DFT results

1. xenotime-type LuAsO$_{4}$: GGA-PBE cell volume (Z = 4) 312.5 Å³